Calculated properties

DFT (r2SCAN) predicts that amorphous Zr56B25Ir14Si5 (remark: a learned potential made the glass) has a states at Fermi level of 0.63 per eV per atom and a bare Sommerfeld coefficient of 1.8 ×10⁻⁴ k_B/K per atom.